First-principles data

r2SCAN + SOC gives Mn₅V₃ [Cmmm, no. 65] a spin magnetisation of 0.52 T.
r2SCAN + SOC gives InCo₄Sc [F4̄3m, no. 216] a spin magnetisation of 0.91 T.
r2SCAN + SOC gives Cu₄Ti₃Ge₄ [Immm, no. 71] a spin magnetisation of 0.10 T.
r2SCAN + SOC predicts that SnVNb₆ [Pm3̄, no. 200] has a spin magnetisation of 0.06 T.
r2SCAN + SOC predicts that ScCo4Si2 [P42/mnm] has a spin magnetisation of 0.73 T.
r2SCAN + SOC predicts that CuRuNi₁₄ [Amm2, no. 38] has a spin magnetisation of 0.77 T.
r2SCAN + SOC predicts that ZrTi5Mn4 [P4/mmm] has a spin magnetisation of 0.19 T.
r2SCAN + SOC gives Sn₃MnBa₄O₁₂ [Im3̄m, no. 229] a spin magnetisation of 0.13 T.
r2SCAN + SOC gives Co₂ThGe₂ [I4/mmm, no. 139] a spin magnetisation of 0.24 T.
r2SCAN + SOC gives GaPtNiTi [I4̄m2, no. 119] a spin magnetisation of 0.21 T.
r2SCAN + SOC gives Ca2Cr3O8 [P-1] a spin magnetisation of 0.46 T.
r2SCAN + SOC gives RuCrTaTi [P4mm, no. 99] a spin magnetisation of 0.16 T.
r2SCAN + SOC gives Co₃MnTi₄ [P4/mmm, no. 123] a spin magnetisation of 0.23 T.
r2SCAN + SOC gives PdMnCaAs₂ [I4̄m2, no. 119] a spin magnetisation of 0.47 T.
r2SCAN + SOC gives TiCr₃Cu₂Se₈ [R3̄m, no. 166] a spin magnetisation of 0.35 T.
r2SCAN + SOC predicts that ZnCu₂Ni₄ [C2/m, no. 12] has a spin magnetisation of 0.22 T.